First-principles data

r2SCAN predicts that the Cu-Fe-Bi compound CuFeBi [P4/nmm, tetragonal] (remark: another spin order may be lower) has a total magnetic moment of 2.71 μB per formula unit. HSE06 predicts that BiRhTe [P213] has a total magnetic moment of 0.00 μB per formula unit. HSE06 predicts that α-strontium metatantalate has a total magnetic moment of 0.00 μB per formula unit. r2SCAN predicts that the Sc-Zr-In compound Sc4ZrIn3 [I4/mmm, tetragonal] has a total magnetic moment of 0.00 μB per formula unit.